Crystal, Theory, Remark, Allen–Feldman (AF) thermal conductivity at T = 300 K [W/mK], Coefficient of thermal diffusivity at 300 K [mm²/s]
amorphous Sn0.56Zn0.38Zr0.06O1.62, r2SCAN+rVV10, a learned potential made the glass; this method failed its lab check; its conductivities tend to be low, 0.842, 0.327
"amorphous CH (atomic ratio C:H = 59:41, 1.718 g/cc)", r2SCAN+rVV10, a learned potential made the glass; this method failed its lab check; its conductivities tend to be low, 0.969, 0.552
amorphous Si29Ag8S63, r2SCAN+rVV10, a learned potential made the glass; this method failed its lab check; its conductivities tend to be low, 0.301, 0.206
"amorphous SiH (atomic ratio Si:H = 88:12, 2.167 g/cc)", r2SCAN+rVV10, a learned potential made the glass; this method failed its lab check; its conductivities tend to be low, 0.638, 0.386
amorphous silicon calcium oxynitride (Si0.77Ca0.23O1.332N0.292), r2SCAN+rVV10, a learned potential made the glass; this method failed its lab check; its conductivities tend to be low, 0.876, 0.460